[r2SCAN] monoclinic Pd2PtAg2Au2 (space group C2/m): imaginary part of the interband dielectric function at 0.5 eV = 90, imaginary part of the interband dielectric function at 0.75 eV = 53, imaginary part of the interband dielectric function at 1 eV = 41, imaginary part of the interband dielectric function at 1.25 eV = 38, imaginary part of the interband dielectric function at 1.5 eV = 30, imaginary part of the interband dielectric function at 2 eV = 17
[r2SCAN] MgZn2Ga3 (space group R-3m): imaginary part of the interband dielectric function at 3 eV = 9.5, imaginary part of the interband dielectric function at 5 eV = 2.4
[r2SCAN] hexagonal HfPdAl (space group P-62c): imaginary part of the interband dielectric function at 3 eV = 14, imaginary part of the interband dielectric function at 5 eV = 11
[r2SCAN] tetragonal Y2PdPt2 (space group P4/mbm): imaginary part of the interband dielectric function at 3 eV = 13, imaginary part of the interband dielectric function at 5 eV = 7.7
[r2SCAN] LaAgGa (space group C2/m): imaginary part of the interband dielectric function at 0.5 eV = 56, imaginary part of the interband dielectric function at 0.75 eV = 32, imaginary part of the interband dielectric function at 1 eV = 27, imaginary part of the interband dielectric function at 1.25 eV = 23, imaginary part of the interband dielectric function at 1.5 eV = 21, imaginary part of the interband dielectric function at 2 eV = 20
[r2SCAN] orthorhombic Sr2Ga3Ge4 (space group Cmce): imaginary part of the interband dielectric function at 0.5 eV = 84, imaginary part of the interband dielectric function at 0.75 eV = 54, imaginary part of the interband dielectric function at 1 eV = 42, imaginary part of the interband dielectric function at 1.25 eV = 38, imaginary part of the interband dielectric function at 1.5 eV = 38, imaginary part of the interband dielectric function at 2 eV = 26
[r2SCAN] cubic LuPdCuCd (space group F-43m): imaginary part of the interband dielectric function at 0.5 eV = 102, imaginary part of the interband dielectric function at 0.75 eV = 55, imaginary part of the interband dielectric function at 1 eV = 20, imaginary part of the interband dielectric function at 1.25 eV = 9.1, imaginary part of the interband dielectric function at 1.5 eV = 5.1, imaginary part of the interband dielectric function at 2 eV = 2.6
[r2SCAN+rVV10] tetragonal Ca8As5Se (space group I-4): imaginary part of the interband dielectric function at 0.5 eV = 19, imaginary part of the interband dielectric function at 0.75 eV = 5.3, imaginary part of the interband dielectric function at 1 eV = 3.8, imaginary part of the interband dielectric function at 1.25 eV = 1.6, imaginary part of the interband dielectric function at 1.5 eV = 0.53, imaginary part of the interband dielectric function at 2 eV = 0.10
[r2SCAN] MgAuAl (space group P-62m): imaginary part of the interband dielectric function at 0.5 eV = 164, imaginary part of the interband dielectric function at 0.75 eV = 86, imaginary part of the interband dielectric function at 1 eV = 52, imaginary part of the interband dielectric function at 1.25 eV = 30, imaginary part of the interband dielectric function at 1.5 eV = 23, imaginary part of the interband dielectric function at 2 eV = 13
[r2SCAN] orthorhombic Sc2Pd5Ag (space group Pbam): imaginary part of the interband dielectric function at 0.5 eV = 8.7, imaginary part of the interband dielectric function at 0.75 eV = 3.6, imaginary part of the interband dielectric function at 1 eV = 2.1, imaginary part of the interband dielectric function at 1.25 eV = 6.0, imaginary part of the interband dielectric function at 1.5 eV = 18, imaginary part of the interband dielectric function at 2 eV = 33
[r2SCAN] tetragonal MgNbPd2 (space group P4/mmm): imaginary part of the interband dielectric function at 0.5 eV = 58, imaginary part of the interband dielectric function at 0.75 eV = 50, imaginary part of the interband dielectric function at 1 eV = 45, imaginary part of the interband dielectric function at 1.25 eV = 39, imaginary part of the interband dielectric function at 1.5 eV = 28, imaginary part of the interband dielectric function at 2 eV = 18
[r2SCAN] tetragonal Nb5GaB2 (space group I4/mcm): imaginary part of the interband dielectric function at 0.5 eV = 64, imaginary part of the interband dielectric function at 0.75 eV = 45, imaginary part of the interband dielectric function at 1 eV = 36, imaginary part of the interband dielectric function at 1.25 eV = 35, imaginary part of the interband dielectric function at 1.5 eV = 29, imaginary part of the interband dielectric function at 2 eV = 23
[r2SCAN] ZnIn5 (space group P-6m2): imaginary part of the interband dielectric function at 0.5 eV = 265, imaginary part of the interband dielectric function at 0.75 eV = 94, imaginary part of the interband dielectric function at 1 eV = 46, imaginary part of the interband dielectric function at 1.25 eV = 45, imaginary part of the interband dielectric function at 1.5 eV = 28, imaginary part of the interband dielectric function at 2 eV = 10
[r2SCAN] tetragonal BaMg9Rh2 (space group I41/amd): imaginary part of the interband dielectric function at 0.5 eV = 132, imaginary part of the interband dielectric function at 0.75 eV = 62, imaginary part of the interband dielectric function at 1 eV = 37, imaginary part of the interband dielectric function at 1.25 eV = 26, imaginary part of the interband dielectric function at 1.5 eV = 21, imaginary part of the interband dielectric function at 2 eV = 14
[r2SCAN] monoclinic HfNb2Mo8 (space group C2/m): imaginary part of the interband dielectric function at 0.5 eV = 102, imaginary part of the interband dielectric function at 0.75 eV = 46, imaginary part of the interband dielectric function at 1 eV = 43, imaginary part of the interband dielectric function at 1.25 eV = 37, imaginary part of the interband dielectric function at 1.5 eV = 32, imaginary part of the interband dielectric function at 2 eV = 28
[r2SCAN] Ca2Cu3 (space group Cmce): imaginary part of the interband dielectric function at 3 eV = 6.1, imaginary part of the interband dielectric function at 5 eV = 3.8
[r2SCAN] Zr2ZnAl (space group Cmmm): imaginary part of the interband dielectric function at 0.5 eV = 67, imaginary part of the interband dielectric function at 0.75 eV = 50, imaginary part of the interband dielectric function at 1 eV = 29, imaginary part of the interband dielectric function at 1.25 eV = 23, imaginary part of the interband dielectric function at 1.5 eV = 20, imaginary part of the interband dielectric function at 2 eV = 17
[r2SCAN] tetragonal Ag5Au4Zn4 (space group I4/m): imaginary part of the interband dielectric function at 0.5 eV = 172, imaginary part of the interband dielectric function at 0.75 eV = 57, imaginary part of the interband dielectric function at 1 eV = 25, imaginary part of the interband dielectric function at 1.25 eV = 14, imaginary part of the interband dielectric function at 1.5 eV = 9.0, imaginary part of the interband dielectric function at 2 eV = 6.6
[r2SCAN] tetragonal Y5AlSe4 (space group I4/m): imaginary part of the interband dielectric function at 3 eV = 6.9, imaginary part of the interband dielectric function at 5 eV = 5.4
[r2SCAN] tetragonal CaGa4 (space group I4/mmm): imaginary part of the interband dielectric function at 0.5 eV = 48, imaginary part of the interband dielectric function at 0.75 eV = 22, imaginary part of the interband dielectric function at 1 eV = 17, imaginary part of the interband dielectric function at 1.25 eV = 16, imaginary part of the interband dielectric function at 1.5 eV = 23, imaginary part of the interband dielectric function at 2 eV = 31
[r2SCAN] GaHfTa2N2 (space group P63/mmc): imaginary part of the interband dielectric function at 0.5 eV = 62, imaginary part of the interband dielectric function at 0.75 eV = 32, imaginary part of the interband dielectric function at 1 eV = 19, imaginary part of the interband dielectric function at 1.25 eV = 16, imaginary part of the interband dielectric function at 1.5 eV = 20, imaginary part of the interband dielectric function at 2 eV = 31
[r2SCAN] tetragonal Mg5AgIn8 (space group I-4): imaginary part of the interband dielectric function at 3 eV = 7.1, imaginary part of the interband dielectric function at 5 eV = 1.4
[r2SCAN] MgZn2-type YbMg2: imaginary part of the interband dielectric function at 3 eV = 5.1, imaginary part of the interband dielectric function at 5 eV = 2.3
[r2SCAN] orthorhombic Rh3PdGe2 (space group Pmc21): imaginary part of the interband dielectric function at 3 eV = 13, imaginary part of the interband dielectric function at 5 eV = 8.0
[r2SCAN] orthorhombic AgCuS2 (space group Pmmm): imaginary part of the interband dielectric function at 0.5 eV = 15, imaginary part of the interband dielectric function at 0.75 eV = 7.9, imaginary part of the interband dielectric function at 1 eV = 14, imaginary part of the interband dielectric function at 1.25 eV = 4.0, imaginary part of the interband dielectric function at 1.5 eV = 4.9, imaginary part of the interband dielectric function at 2 eV = 7.8
[r2SCAN] cubic ordered Hf0.25Ti0.75C (space group Pm-3m): imaginary part of the interband dielectric function at 3 eV = 16, imaginary part of the interband dielectric function at 5 eV = 11
[r2SCAN] CaCu4Zn8 (space group I4/mmm): imaginary part of the interband dielectric function at 3 eV = 8.6, imaginary part of the interband dielectric function at 5 eV = 5.3
[r2SCAN] tetragonal CaAu4Zn2 (space group I4/mmm): imaginary part of the interband dielectric function at 3 eV = 6.5, imaginary part of the interband dielectric function at 5 eV = 5.0
[r2SCAN] LaHf2Ir2 (space group I4/mmm): imaginary part of the interband dielectric function at 3 eV = 12, imaginary part of the interband dielectric function at 5 eV = 11
[r2SCAN] tetragonal Sc3Pd2In (space group P4/mmm): imaginary part of the interband dielectric function at 3 eV = 7.6, imaginary part of the interband dielectric function at 5 eV = 13
[r2SCAN+rVV10] tetragonal La5PTe4 (space group I4/mmm): imaginary part of the interband dielectric function at 3 eV = 3.6, imaginary part of the interband dielectric function at 5 eV = 9.5
[r2SCAN] Ba2ZnIn7 (space group P-4m2): imaginary part of the interband dielectric function at 3 eV = 14, imaginary part of the interband dielectric function at 5 eV = 4.1